DFT results

* RbAuTe in Pmma: r2SCAN+rVV10 shifted to the HSE06 gap calculated absorption onset relative to the band gap 0.45 eV, lowest photon energy with direct absorption coefficient α_dir ≥ 10 μm⁻¹ 2.13 eV, photovoltaic efficiency limit of a 0.5 μm film from direct optical transitions 17.4 %